LaBiO4 (C2/c), electrons by r²SCAN + spin-orbit coupling -> max. power factor/τ (T = 300 K) 2.7 ×10¹⁰ W/(m K² s), max. power factor/τ (T = 600 K) 7.1 ×10¹⁰ W/(m K² s), max. power factor/τ (T = 900 K) 12 ×10¹⁰ W/(m K² s)
Ta2O5 (tantalum pentoxide) (Pbam), electrons by HSE06 + spin-orbit coupling -> max. power factor/τ (T = 300 K) 8.3 ×10¹⁰ W/(m K² s), max. power factor/τ (T = 600 K) 24 ×10¹⁰ W/(m K² s), max. power factor/τ (T = 900 K) 39 ×10¹⁰ W/(m K² s)
MgCdSeS (P3m1), electrons by r²SCAN + spin-orbit coupling -> max. power factor/τ (T = 300 K) 1.7 ×10¹⁰ W/(m K² s), max. power factor/τ (T = 600 K) 4.8 ×10¹⁰ W/(m K² s), max. power factor/τ (T = 900 K) 8.6 ×10¹⁰ W/(m K² s)
Tl2PbZrS4 (C2/c), holes by HSE06 + spin-orbit coupling -> max. power factor/τ (T = 300 K) 3.9 ×10¹⁰ W/(m K² s), max. power factor/τ (T = 600 K) 11 ×10¹⁰ W/(m K² s), max. power factor/τ (T = 900 K) 22 ×10¹⁰ W/(m K² s)
Li3As (P63/mmc), electrons by HSE06 + spin-orbit coupling -> max. power factor/τ (T = 300 K) 4.5 ×10¹⁰ W/(m K² s), max. power factor/τ (T = 600 K) 13 ×10¹⁰ W/(m K² s), max. power factor/τ (T = 900 K) 22 ×10¹⁰ W/(m K² s)
Ba2Ag2ZnO2Se2 (Cmce), holes by HSE06 + spin-orbit coupling -> largest ratio of power factor to scattering time at 600 K with a thermopower of at least 100 μV/K in magnitude 14 ×10¹⁰ W/(m K² s)
BaYGe4N7 (P63mc), electrons by HSE06 + spin-orbit coupling -> max. power factor/τ (T = 300 K) 2.1 ×10¹⁰ W/(m K² s), max. power factor/τ (T = 600 K) 5.9 ×10¹⁰ W/(m K² s), max. power factor/τ (T = 900 K) 11 ×10¹⁰ W/(m K² s)
Sn2P2S6 (Pc), electrons by r²SCAN + spin-orbit coupling -> max. power factor/τ (T = 300 K) 8.2 ×10¹⁰ W/(m K² s), max. power factor/τ (T = 600 K) 18 ×10¹⁰ W/(m K² s), max. power factor/τ (T = 900 K) 24 ×10¹⁰ W/(m K² s)